* NiRh2Ir8 (C2/m): r2SCAN meta-GGA ΔH_f 0.00 eV per atom
* Zr2PdAl6 (P-3m1): r2SCAN meta-GGA ΔH_f -0.56 eV per atom
* ZrGa3I7 (Cm): r²SCAN+rVV10 ΔH_f -0.60 eV per atom
* La11V4O26 (P-1): r²SCAN+U ΔH_f -3.46 eV per atom
* Sr2CaPd3Sb4 (P-4m2): r²SCAN+rVV10 ΔH_f -0.86 eV per atom
* Ga3AsS3 (Cc): r²SCAN+rVV10 ΔH_f -0.69 eV per atom
* Pb3Sn2SSe4 (R3m): r2SCAN meta-GGA ΔH_f -0.56 eV per atom
* CdSr2O3 (P-3m1): DFT (PBEsol) ΔH_f -2.24 eV per atom